DFT results

MnTbGe₂ in Immm, no. 71 by DFT (PBE) -> unit cell volume 609.0 Å³, number of atoms in the cell 32
InAgP₂O₇ in P2₁/c, no. 14 by r2SCAN meta-GGA -> unit cell volume (Z = 4) 569.8 Å³, volume per atom 12.95 Å³
InNa₃O₃ in C2/m, no. 12 by DFT (PBE) -> unit cell volume 450.0 Å³, number of atoms in the cell 28
SbAs in R3m, no. 160 by r2SCAN meta-GGA -> unit cell volume (hexagonal axes, 6 atoms) 160.3 Å³